DFT (r2SCAN) run on Zn₂BeO₃ in Cmc2₁, (100) slab finished: γ_surf = 1.24 J/m2
hybrid DFT (HSE06) run on TlCeMgCl₆ in P-31c finished: size of the largest magnetic moment inside any cerium atomic sphere = 0.98 μ_B
DFT (r2SCAN) run on Pd₂PtSe₄ in Imma finished: color coordinate L* = 79, CIELAB red-green coordinate a* = -2, CIELAB b* = 10, CIELAB chroma C* = 10
DFT (r2SCAN) run on Pt₉AgIn₂ in P4/mmm finished: Pt 5d projected DOS at the Fermi level (states/eV per Pt atom) = 1.07, Ag 4d projected DOS at the Fermi level (states/eV per Ag atom) = 0.26, In 5s projected DOS at the Fermi level (states/eV per In atom) = 0.21, In 5p projected DOS at the Fermi level (states/eV per In atom) = 0.15
DFT (r2SCAN) run on Ba₄V₂O₈Te in I-42d, (100) slab (remark: perhaps lowered by a distortion) finished: γ_surf = 0.43 J/m2
r2SCAN+rVV10 run on Mo₃Te₄Se₂ in P3m1 finished: average Mo Bader charge = 0.80 e, average Te Bader charge = -0.32 e, average Se Bader charge = -0.57 e
DFT (r2SCAN) run on BaF2 in P-62m finished: static k value = 11.3 [measured: BaF2 (cubic, Fm-3m): static permittivity 7.33 (at 2 MHz)]
DFT (r2SCAN) run on Mg₄AgGa₅ in P4/mmm finished: C11 = 97.4 GPa, C12 = 35.1 GPa, C13 = 42.6 GPa, C33 = 112 GPa, C44 = 15.4 GPa, C66 = 29.9 GPa
DFT (r2SCAN) run on K₄Cu₃CdF₁₂ in Im-3m finished: V/N = 13.8 Å³/atom
r2SCAN+rVV10 run on a-Al₂₀.₄Si₁₁.₈Y₇.₁O₅₂.₉N₇.₉ (remark: a learned potential made the glass) finished: isochoric specific heat capacity from harmonic phonons at 100 K = 0.218 J/g·K, isochoric specific heat capacity from harmonic phonons at 150 K = 0.358 J/g·K, isochoric specific heat capacity from harmonic phonons at 200 K = 0.478 J/g·K, isochoric specific heat capacity from harmonic phonons at 250 K = 0.576 J/g·K, isochoric specific heat capacity from harmonic phonons at 300 K = 0.655 J/g·K, isochoric specific heat capacity from harmonic phonons at 400 K = 0.766 J/g·K
r2SCAN+rVV10 run on BeGa₂GeN₄ in I-4 finished: shear elastic modulus = 131 GPa, Young's modulus of elasticity = 325 GPa
r2SCAN+rVV10 run on La₆P₃SeS₂ in C2/m, (100) slab, La₂PS-terminated, with La₂PS beneath finished: workfunction = 2.58 eV
hybrid DFT (HSE06) run on HZO in Pc, Ti–La complex (Ti_{Hf}–La_{Zr}), ordered alloy finished: binding energy (La_{Zr}⁰ + Ti_{Hf}⁰ -> (La_{Zr}–Ti_{Hf})⁰, positive = bound) = 0.37 eV, binding energy (La_{Zr}⁻ + Ti_{Hf}⁰ -> (La_{Zr}–Ti_{Hf})⁻, positive = bound) = 0.24 eV, binding energy (La_{Zr}⁻ + Ti_{Hf}⁻ -> (La_{Zr}–Ti_{Hf})²⁻, positive = bound) = 0.04 eV, binding energy (La_{Zr}⁻ + Ti_{Hf}²⁻ -> (La_{Zr}–Ti_{Hf})³⁻, positive = bound) = -0.17 eV
DFT (r2SCAN) run on RuSi4P4 in P1 (remark: signs depend on the cell's orientation) finished: linear EO (Pockels) coefficient r51 = 0.12 pm/V, linear EO (Pockels) coefficient r13 = 0.08 pm/V, linear EO (Pockels) coefficient r62 = 0.06 pm/V, linear EO (Pockels) coefficient r43 = 0.05 pm/V, linear EO (Pockels) coefficient r61 = 0.03 pm/V, linear EO (Pockels) coefficient r31 = -0.02 pm/V
AMSET without the carriers' screening of phonons (r2SCAN's bands fitted to HSE06's, with spin-orbit coupling) run on Ba₂ZnN₂ in I4/mmm finished: POP share of the total electron scattering rate at 300 K (pure crystal) = 96 %, thermoelectric power factor (PF) anisotropy ratio, best/worst axis, with electron doping optimised for the best axis (AMSET, T = 300 K) = 2.6, n-type PF_max at 300 K (AMSET, best axis) = 6.0 μW/(cm K²), AMSET n-type conductivity at 300 K for n = 10¹⁹ cm⁻³ = 26 S/cm, μe (n = 10¹⁹ cm⁻³, 300 K, AMSET) = 16 cm²/(V s)
DFT (r2SCAN) run on Sr₂AgGe₃ in Fmmm finished: ħω_p (intraband, unscreened) = 1.64 eV, smallest principal value of unscreened ħω_p = 1.31 eV, lowest plasmon energy ħω_pl = 12.41 eV, total solar absorptance of an opaque surface = 57 %, visible transmittance T_vis at a film thickness of 10 nm = 25 %, hyperbolic bandwidth = 0.00 eV